Computed values

compound	method	remark	theoretical slab bandgap [eV]
amorphous SiO$_2$/largely crystalline HfO$_2$ with a mixed oxide layer of 50% V and 50% Y	r²SCAN with HSE06's opening	a learned potential made the glass	3.272